CuZrHf$_2$ (P4/mmm)
functional: r2SCAN
unscreened Drude plasma energy: 3.20 eV
minimum principal-axis bare plasma energy ħω_p,min: 2.37 eV
lowest plasmon energy ħω_pl: 16.78 eV
quasi-static Q$_{LSPR}$ (−ε$_1$/ε$_2$) at 633 nm: 0.18
solar energy absorption of an opaque layer: 38 %
daylight transmission at 10 nm thickness: 23 %

ordered In$_{0.25}$Ga$_{1.75}$O$_3$ (P-1), F replacing O (F$_\text{O}$), site multiplicity 2, Wyckoff letter i, coordinates 0.06, 0.27, 0.04
functional: HSE06
(0/+) charge transition level above the VBM: 3.91 eV
(0/+) charge transition level below the CBM: 0.03 eV

YLaP$_2$ (P4/mmm)
functional: HSE06
elastic stiffness c33: 188.8 GPa
elastic stiffness c44: 44.72 GPa
Poisson's ratio (Voigt–Reuss–Hill average): 0.222
longitudinal acoustic velocity (polycrystalline average): 5.742 km s⁻¹
transverse sound velocity v$_t$ of the polycrystalline aggregate: 3.433 km s⁻¹
Debye temperature from elastic constants: 385.3 K

CaSi–Si(001) interface, with segregated F
functional: r²SCAN with HSE06 band edges
remark: this method failed its lab check
electron injection barrier: 0.61 eV
hole injection barrier: 0.51 eV

ordered Zr$_{0.5}$Ti$_{2.5}$GaO (Amm2)
functional: r2SCAN
a: 8.423 Å
b: 3.165 Å
c-axis lattice parameter: 10.51 Å
mass density: 5.949 g/cm^3
average distance from each atom to its closest neighbor: 2.229 Å

Zn$_7$P$_{10}$ (Fdd2), mobile electrons
functional: r²SCAN with spin–orbit coupling
peak thermoelectric power factor per relaxation time at 300 K: 7.8 ×10¹⁰ W/(m K² s)

ZnCuPdRh (F-43m)
functional: r2SCAN
Rh-4d N(E$_F$) per eV per Rh atom: 1.90
Pd-4d N(E$_F$) per eV per Pd atom: 0.58
Cu-3d N(E$_F$) per eV per Cu atom: 0.47
Zn-3d N(E$_F$) per eV per Zn atom: 0.016

CsSbN$_2$ (Fd-3m), P = 4 GPa
functional: OFR2
calculated band gap: 0.40 eV

InTi$_3$ (I4/mmm)
functional: r2SCAN
ε$_2$ at 3 eV excluding the intraband (Drude) term: 15
ε$_2$ at 5 eV excluding the intraband (Drude) term: 6.3

InIr$_2$W (P4/mmm), (110)-oriented surface, slab thickness = 4.0 Å
functional: r²SCAN+SOC
calculated band gap: 0.00 eV

Zn$_3$SrSb$_3$ (R-3)
functional: r²SCAN+rVV10
unscreened Drude plasma energy: 2.63 eV
minimum principal-axis bare plasma energy ħω_p,min: 1.66 eV
lowest plasmon energy ħω_pl: 13.00 eV
solar energy absorption of an opaque layer: 63 %
daylight transmission at 10 nm thickness: 54 %
width of the hyperbolic frequency range: 0.00 eV

NaInAsO$_4$F (C2/c)
functional: r2SCAN
energy offset between the first and second valence bands: 0.02 eV